formula & symmetry & functional & result \\
\hline
ordered Cd$_{0.5}$Hg$_{0.5}$Te & P$\bar{4}$m2, No. 115 & GGA-PBEsol & volume of the unit cell (4 atoms) 138.5 Å³; volume per atom 34.62 Å³ \\
Cu$_2$Nb$_4$O$_{11}$ & Cc, No. 9 & r2SCAN+U & volume of the unit cell 845.2 Å³; number of atoms in the cell 68; volume per atom 12.43 Å³ \\
HfPdAgCd & F$\bar{4}$3m, No. 216 & LAK & volume of the unit cell 306.2 Å³; number of atoms in the cell 16; volume per atom 19.14 Å³ \\
Ti$_2$SSe$_3$ & Pmm2, No. 25 & rVV10 & volume of the unit cell 264.8 Å³; number of formula units Z 2 \\
Ba$_6$InGa$_2$ & Immm, No. 71 & r²SCAN & volume of the unit cell (36 atoms) 1607 Å³; volume per atom 44.65 Å³ \\
SrPtBi & Pnma & GGA-PBE & volume of the unit cell (12 atoms) 320.2 Å³ \\
Hf$_2$Ni & I4/mcm, No. 140 & r²SCAN & volume of the unit cell 212.6 Å³; number of formula units Z 4 \\
InScO$_3$ & P6$_3$/mmc, No. 194 & MACE-MPA-0+D3(BJ) (machine-learned potential) & volume of the unit cell 129.3 Å³; number of atoms in the cell 10 \\
Mo$_2$RhIr & Pmmm, No. 47 & GGA-PBEsol & volume of the unit cell (4 atoms) 57.69 Å³ \\
Ga3NPAs & P3m1 & LDA & volume of the unit cell 104.6 Å³; number of formula units Z 1 \\
Ca$_2$ScSbO$_6$ & C2/m, No. 12 & r²SCAN & volume of the unit cell 245.6 Å³; number of formula units Z 2; volume per atom 12.28 Å³ \\
CsRb$_2$AsO$_4$ & I$\bar{4}$2m, No. 121 & optB88-vdW & volume of the unit cell 352.0 Å³; number of formula units Z 2 \\
Ba$_2$CaAu & P4/mmm, No. 123 & PET-MAD-S 1.6 (machine-learned potential) & volume of the unit cell (4 atoms) 168.5 Å³ \\
β-triniobium octabromide & - & PBE+D3(BJ) & volume of the unit cell (hexagonal axes) 1660 Å³; number of atoms in the cell 66 \\
CdHg$_4$S$_2$Se$_3$ & I$\bar{4}$m2, No. 119 & Stillinger-Weber (force field) & volume of the unit cell 536.8 Å³; number of atoms in the cell 20; volume per atom 26.84 Å³ \\
FeCu$_4$ & R$\bar{3}$m, No. 166 & EAM (force field) & volume of the unit cell (hexagonal axes) 177.4 Å³; number of atoms in the cell 15; volume per atom 11.83 Å³ \\